First-principles data

- AlCu2Se4Zn in I-42m, neutral Zn-site vacancy, supercell size: 32 atoms: r2SCAN N(E) within ~0.4 eV of EF 0.580 states/eV per atom
- Sr2ZnAsN in P21/m, holes: r2SCAN+SOC (remark: The undoped crystal's own electrons and holes change the coefficient by 10 μV/K or more up to 10¹⁸ per cm³ at 900 K, and the second set's often at heavier doping and lower temperature too. Those values hang on the gap, and on giving electrons and holes the same relaxation time. r2SCAN usually makes a gap too narrow) thermopower at room temperature for a doping level of 1e+18 cm⁻³ 437 uV/K, thermopower at room temperature for a doping level of 1e+19 cm⁻³ 246 uV/K, thermopower at room temperature for a doping level of 1e+20 cm⁻³ 99 uV/K, thermopower at room temperature for a doping level of 1e+21 cm⁻³ 14 uV/K
- LaIr2GaSn in P4/nmm: r2SCAN number of 5d electrons per lanthanum atom in filled states 2.0, occupied La 5d band centre relative to EF -2.77 eV, number of 4f electrons per lanthanum atom in filled states 0.2, occupied La 4f band centre relative to EF -1.85 eV, number of 5d electrons per iridium atom in filled states 8.1, occupied Ir 5d band centre relative to EF -2.62 eV
- PdRh5Ta6 in Immm: r2SCAN interband part of Im ε(ω) at a photon energy of 3 eV 17, interband part of Im ε(ω) at a photon energy of 5 eV 13
- Hf2NiSb in P21/m, 121Sb Mössbauer spectroscopy: r2SCAN Sb isomer shift relative to InSb 2.43 mm/s, signed quadrupole coupling constant (QCC) of Sb 0.56 mm/s, electric field gradient (EFG) Vzz at antimony nuclei -1.27 ×10²¹ V/m², η of the EFG at Sb 0.11
- interstitial copper impurity at the film-substrate interface of Si0.75Ge0.25 on Si(001), 1.69×10¹⁴/cm²: HSE06 (remark: the alloy is an ordered stand-in) interface segregation energy E_seg with respect to bulk Si -0.02 eV, ΔE_seg (Si0.75Ge0.25 bulk → interface) -0.07 eV, partitioning energy (bulk Si0.75Ge0.25 minus bulk Si) 0.05 eV
- Se6Tl3U2Y in C2/m: r2SCAN+rVV10 me* 0.95 m₀
- Cr2GeO8Sn in C2/m: r2SCAN+SOC total spin magnetisation (μ₀M_spin) 0.38 T
- film of MgBr2(0001) (P-3m1) on SiGe(110) (F-43m): r2SCAN+rVV10 ideal work of separation 0.164 J m-2, closest atomic contact across the interface 3.57 Å, interface dipole -0.222 eV
- Pb3S2Se3Sn2 in R3m: r2SCAN lattice constant a 4.263 Å, unit cell dimension c 52.50 Å
- MnTa2W in Pmma: r2SCAN electric field gradient (EFG) Vzz at tungsten nuclei -3.87 ×10²¹ V/m², η of the EFG at W 0.57, electric field gradient (EFG) Vzz at manganese nuclei 1.33 ×10²¹ V/m², η of the EFG at Mn 0.55, modulus of the manganese nuclear quadrupole coupling e²Qq/h 10.6 MHz, max. NQR freq. (Mn) 3.04 MHz
- Al7NiRh2Ru4 in C2/m: MACE-MPA-0 (machine-learned potential) volume per atom 13.3 Å³/atom